| crystal | space group | functional | magnetic moment per atom [μB/atom] |
|---|---|---|---|
| Sn₃Ca | Pm-3m | r2SCAN | 0.0 |
| α-chromium(III) oxyhydroxide | R3m | r2SCAN+rVV10 | 0.0 |
| Al₄Ru₅Ce | C2/m | PBE | 0.0 |
| AlSr₂LiGe₂ | Pmmn | r2SCAN | 0.0 |
| CrNi₂LiO₄ | Cmmm | r2SCAN+U | 0.0 |
| lead pyrotantalate | Ima2 | HSE06 | 0.0 |
| Zn₂Ba | Imma | r2SCAN | 0.0 |
| PbLa2S4 | I-42d | r2SCAN | 0.0 |
| MgMnZn2 | Fm-3m | r2SCAN | 0.9 |
| Ga₆Ca₅Te₂ | R-3m | r2SCAN | 0.0 |
| Zn₄Lu | I4/mmm | r2SCAN | 0.0 |
| PbBaRaTeO₆ | P2₁/m | HSE06 | 0.0 |
| InPt₂S₃ | R-3m | r2SCAN | 0.0 |
| Rb2KYF6 | R3 | r2SCAN | 0.0 |
| SnZrNi₂ | Fm-3m | PBE | 0.0 |
| Co₃NaSe₆ | Cm | r2SCAN | 0.0 |
| Li2Ni6Sn7 | P3m1 | r2SCAN | 0.0 |
| SnThSrRaO₆ | R3 | r2SCAN+rVV10 | 0.0 |
| AlCu₃HfLu | P6₃mc | r2SCAN | 0.0 |
| SnZn₃Cs₂As₄ | Ibam | r2SCAN+rVV10 | 0.0 |
| TiZr₂Sb | I-4 | r2SCAN | 0.0 |
| Cs2Tl3I5Br2 | P4/mmm | r2SCAN+rVV10 | 0.0 |
| Mn₂Mg₃LiTe₆ | P1 | r2SCAN | 0.0 |
| Cu4Be3Al | Im-3m | r2SCAN | 0.0 |
| Tl4InAs3 | Pc | r2SCAN+rVV10 | 0.0 |
| TiMnN₂ | I4₁/amd | r2SCAN | 0.9 |
| MnFeGaSe4 | I-4 | r2SCAN+rVV10 | 0.0 |
| Au₃IrLu₂La₂ | Pm | r2SCAN | 0.0 |
| protactinium(II) oxide | Fm-3m | r2SCAN | 0.3 |
| Mo₉P | Amm2 | PBE | 0.0 |
| FeMg₂Br₆ | Fm-3m | HSE06 | 0.5 |
| RhLiSeS | P3m1 | PBE | 0.0 |